First-principles data

Cu2Ag7 [C2/m] | r²SCAN | Cu 3d partial density of states at the Fermi level per eV per Cu atom: 0.087 | Ag 4d partial density of states at the Fermi level per eV per Ag atom: 0.039
MnFe(PO4)2 [Pmc2_1] | r2SCAN+U | electron density-of-states effective mass: 3.1 mₑ | effective conduction band density of states (300 K): 1.4e+20 cm^-3 | energy separation to the next conduction band of the same spin: 0.90 eV | mh*: 1.7 mₑ | hole density-of-states effective mass: 3.6 mₑ | effective density of states for holes at T = 300 K: 1.7e+20 cm^-3
Rb2HgSe2 [Ibam] | r2SCAN+rVV10 | B/G: 3.14 | longitudinal sound velocity vL: 2.49 km/s | S-wave velocity VS: 1.18 km/s | average speed of sound: 1.33 km/s | Debye characteristic temperature: 121 K | amorphous limit of the lattice thermal conductivity: 0.25 W m-1 K-1
potassium cuprate(III) [Cmcm], (010) face, top layer K, then 2 O, from the bulk band edges | r²SCAN | surface EA: 1.9 eV
LaNiCuGa2 [P4/nmm] | r²SCAN | DOS at EF: 0.76 per eV per atom
chalcopyrite BeSnAs2 [I-42d], Sn on As's site | r2SCAN with HSE06 band edges | transition level ε(0/+) measured from the VBM: 0.06 eV | transition level ε(0/+) measured down from the CBM: 1.27 eV | transition level ε(-/0) measured from the VBM: 0.52 eV | transition level ε(-/0) measured down from the CBM: 0.82 eV
ScIrCoIn [F-43m] | PBEsol+DMFT | largest screened d-shell local moment in the paramagnetic phase: 0.311 μ_B | largest instantaneous d-shell magnetic moment: 1.462 μ_B | mass enhancement m*/m: 1.610
ordered Hg0.5Zn0.5Te [I-42d], electron carriers | HSE06 + spin-orbit coupling | thermoelectric power at 300 K and a carrier density of 1e+18 cm⁻³: -160 uV/K | thermoelectric power at 300 K and a carrier density of 1e+19 cm⁻³: -50 uV/K
tetragonal thallium monoselenide | LDA | vL: 2.47 km/s | transverse speed of sound: 1.32 km/s | Debye characteristic temperature: 147 K [measured: Debye temperature 180 K (tetragonal)]
SrNiRuP2 [I-4m2] | r²SCAN | color coordinate L*: 71 | CIELAB a*: 2 | CIE 1976 b* coordinate: 7 | chroma C*: 7
La3Ni(100) slab [Pnma], film 10.5 angstroms in thickness | PET-OMat-S (machine-learned potential) | surface energy: 0.8 J m⁻²
Y4Rh3Ag [P4/mmm] | r²SCAN | interband ε2 at 0.5 eV: 59 | interband ε2 at 0.75 eV: 40 | interband ε2 at 1 eV: 31 | interband ε2 at 1.25 eV: 20 | interband ε2 at 1.5 eV: 16 | interband ε2 at 2 eV: 8.2